DFT results

At the HSE06 with spin-orbit coupling level, Bi2MgTe4 [R-3m] shows a calculated VBM–CBM gap of 0.28 eV.